Within HSE06+SOC, In3GaN4 (Cm) is found to have a ratio of electrical conductivity to relaxation time at 600 K without doping of 0.00026 ×10¹⁸ per Ω m s and a ratio of electrical conductivity to relaxation time at 900 K without doping of 0.014 ×10¹⁸ per Ω m s.
Within r²SCAN+U+rVV10 shifted to the HSE06 gap, AgFe2Cl8 (C2/m) is found to have a zero-frequency electronic refractive index of 2.17, a high-frequency dielectric constant of 4.71, an index of refraction n for 589 nm light of 2.07, a static electronic birefringence of 0.435, a Δn(589 nm) of 0.353 and an optical absorption edge at 1 μm⁻¹ (direct transitions only) of 1.36 eV.
Within r2SCAN, Y2Ni4PtGe3 (P-4m2) is found to have a calculated band gap in the presence of spin-orbit coupling of 0.00 eV.
Within r2SCAN, YCu5Al7 (Imm2) is found to have a formation energy from the elements of -0.4 eV/atom.